Calculated properties

LiTbSe2 (space group No. 166) | r2SCAN meta-GGA (remark: 4f levels left out) | theoretical direct band gap 3.03 eV
Sc3IrO6 (space group No. 148), temperature: 300 K | r2SCAN meta-GGA | κL 12 W/m·K | isotopically pure κph 12 W/m·K | lattice contribution to the thermal conductivity with 100 nm grains 6.7 W/m·K | phonon thermal diffusivity 4.3 mm²/s | volumetric heat capacity at constant volume 2.68 MJ/(m³ K) | anharmonic linewidth/frequency (heat-capacity-weighted, %) 1.2
TaNiPd (space group No. 63) | r2SCAN meta-GGA | wavelength of the dip in reflectivity 410 nm | reflectance at the dip 51 %
YAu2Al (space group No. 166) | r2SCAN meta-GGA | average Bader charge of Y 1.84 e | average Bader charge of Au -1.71 e | average Bader charge of Al 1.58 e
Ti2Nb4N3Cl6 (space group No. 12) | r2SCAN+D4 | D_calc 4.82 g/cm³ | energy relative to the most stable decomposition products 76 meV/atom | electronic density of states at the Fermi level N(EF) 0.34 per eV per atom
InGeS3 (space group No. 148) | HSE06 hybrid DFT | formation energy per atom -0.51 eV per atom
LaCuSnS3 (space group No. 63) | r2SCAN meta-GGA | effective hole mass parallel to b 0.78 m0 | mh* along a 0.95 m0 | mh* along c 3.1 m0
lanarkite (dilead oxide sulfate) | r2SCAN meta-GGA | D_calc 6.95 g/cm³ | energy relative to the most stable decomposition products -13 meV/atom | atomization energy per atom 4.34 eV per atom [experimental value: density = 6.92 g/cm³ (lanarkite, given as specific gravity)]
CaPt2Zn3 (space group No. 191) | r2SCAN meta-GGA | formation energy per atom -0.73 eV per atom
HfSiAs (space group No. 129) | r2SCAN meta-GGA | abs. cross section per particle volume (small sphere in water, 400–700 nm) 10 μm²/μm³ | abs. cross section per particle volume (small sphere in water, 700–1350 nm) 7.2 μm²/μm³
Rb4AgAuP2 (space group No. 12) | r2SCAN+rVV10 | electron occupation of the 4p subshell per rubidium atom 6.0 | occupied Rb 4p band centre relative to the VBM -12.22 eV | electron occupation of the 4d subshell per silver atom 9.8 | occupied Ag 4d band centre relative to the VBM -4.28 eV | electron occupation of the 5d subshell per gold atom 9.7 | occupied Au 5d band centre relative to the VBM -3.92 eV
VZrTa2Ge2 (space group No. 107) | HSE06 hybrid DFT | theoretical E_gap 0.00 eV